First-principles data

YCu₂ (Imma) by r2SCAN meta-GGA -> rms Fermi velocity 0.45 ×10⁶ m/s, logarithmic average phonon frequency ω_log 10 meV, Allen–Dynes root-mean-square phonon frequency ω2 13 meV, λ⟨(ħω)²⟩ 88 meV², energy below which phonons contribute 50% of the EPC constant λ 11 meV, highest phonon energy ħω_max 26 meV
Sr2Mg3Zn2 (C2/m) by r2SCAN meta-GGA -> rms Fermi velocity 0.57 ×10⁶ m/s, logarithmic average phonon frequency ω_log 12 meV, Allen–Dynes root-mean-square phonon frequency ω2 15 meV, λ⟨(ħω)²⟩ 97 meV², energy below which phonons contribute 50% of the EPC constant λ 12 meV, highest phonon energy ħω_max 31 meV
YRh₂GeSi (I4mm) by r2SCAN meta-GGA -> rms Fermi velocity 0.47 ×10⁶ m/s, logarithmic average phonon frequency ω_log 20 meV, Allen–Dynes root-mean-square phonon frequency ω2 26 meV, λ⟨(ħω)²⟩ 240 meV², energy below which phonons contribute 50% of the EPC constant λ 18 meV, highest phonon energy ħω_max 49 meV
Sc₄InS₂ (Cmcm) by r2SCAN meta-GGA -> rms Fermi velocity 0.30 ×10⁶ m/s, logarithmic average phonon frequency ω_log 17 meV, Allen–Dynes root-mean-square phonon frequency ω2 22 meV, λ⟨(ħω)²⟩ 180 meV², energy below which phonons contribute 50% of the EPC constant λ 19 meV, highest phonon energy ħω_max 46 meV